{"compound": "phenacite (beryllium silicate)", "method": "DFT-r2SCAN", "first-neighbor distance r(Be–O) [Å]": 1.63, "first-neighbor distance r(Si–O) [Å]": 1.63}
{"compound": "triclinic SbICl₆", "space_group": "No. 2", "method": "r2SCAN+rVV10", "first-neighbor distance r(Sb–Cl) [Å]": 2.35, "first-neighbor distance r(I–Cl) [Å]": 2.56}